DFT results

[HSE06] Sc2Cu2GeSiSb2 [P-4m2]: volume = 18.4 Å³ per atom